DFT results

Compound & Symmetry & Method & Result \\
\hline
Y2SbTe & C2/m & GAM & unit cell volume (Z = 2) 244.2 Å³ \\
Mo$_{3}$Sb$_{7}$ & Im-3m & DFT (r2SCAN) & unit cell volume 890.7 Å³; number of atoms in the cell 40; volume per atom 22.27 Å³ \\
CoPd$_{12}$Pt$_{3}$ & P4/mmm & DFT (r2SCAN) & unit cell volume 237.1 Å³; number of atoms in the cell 16 \\
Al$_{6}$Au$_{2}$Ba$_{2}$Si$_{3}$ & I4mm & DFT (r2SCAN) & unit cell volume 539.5 Å³; number of formula units Z 2; volume per atom 20.75 Å³ \\
AlPSeZn & R3m & r2SCAN+rVV10 & unit cell volume (hexagonal axes, Z = 3) 255.6 Å³ \\
AuCaPtSr & C2 & DFT (PBEsol) & unit cell volume 200.6 Å³; number of atoms in the cell 8; volume per atom 25.07 Å³ \\
PtTe$_{2}$ & Pnma & r2SCAN+rVV10 & unit cell volume (12 atoms) 301.6 Å³ \\
Ba$_{2}$S$_{3}$SeZn$_{2}$ & Pm & hybrid DFT (HSE06) & unit cell volume 262.4 Å³; number of formula units Z 1 \\
NiPdZr$_{2}$ & P4/mmm & PET-OMat-S (machine-learned potential) & unit cell volume (Z = 1) 70.27 Å³; volume per atom 17.57 Å³ \\
HfS$_{2}$Se$_{4}$Ta$_{2}$ & P3m1 & rev-vdW-DF2 & unit cell volume (Z = 1) 203.5 Å³ \\
Al$_{2}$GaInO$_{6}$ & R3 & DFT (r2SCAN) & unit cell volume (hexagonal axes) 289.6 Å³; number of formula units Z 3; volume per atom 9.653 Å³ \\
Al$_{3}$As$_{3}$InN & P3m1 & DFT (LDA) & unit cell volume (8 atoms) 162.2 Å³ \\
NaLaScNbO6 & C2/m & PET-OMAD-S+D3(BJ) (machine-learned potential) & unit cell volume (40 atoms) 497.6 Å³; volume per atom 12.44 Å³ \\
Ca2CuAuN & P4/mmm & SevenNet-l3i5 (machine-learned potential) & unit cell volume 93.92 Å³; number of atoms in the cell 5 \\
AlMnRuW & F-43m & DFT (r2SCAN) & unit cell volume 213.6 Å³; number of formula units Z 4; volume per atom 13.35 Å³ \\
CaSeTeZn & R3m & PET-OMat-S (machine-learned potential) & unit cell volume (hexagonal axes, Z = 3) 310.1 Å³ \\
cubic Laves phase Rh$_{2}$Sm & - & revPBE+D3 & unit cell volume (Z = 8) 421.0 Å³; volume per atom 17.54 Å³ \\
SSeTa & P6$_{3}$mc & rev-vdW-DF2 & unit cell volume 126.1 Å³; number of formula units Z 2 \\
Ni$_{2}$Sn$_{3}$ & P-3m1 & DFT (r2SCAN) & unit cell volume 94.60 Å³; number of atoms in the cell 5 \\
Mg$_{7}$Tl$_{5}$ & C2/m & r2SCAN+rVV10 & unit cell volume (Z = 2) 570.0 Å³; volume per atom 23.75 Å³ \\
I$_{6}$K$_{2}$LiTl$_{3}$ & C2/m & r2SCAN+rVV10 & unit cell volume 950.9 Å³; number of atoms in the cell 24; volume per atom 39.62 Å³ \\
Ni2MnGa & Fm-3m & r2SCAN+rVV10 & unit cell volume 189.8 Å³; number of formula units Z 4; volume per atom 11.86 Å³ \\
NbPt & P4/mmm & mBEEF & unit cell volume (Z = 1) 31.31 Å³; volume per atom 15.65 Å³ \\
LuMoN$_{3}$ & R3c & DFT (r2SCAN) & unit cell volume (hexagonal axes, Z = 6) 369.6 Å³ \\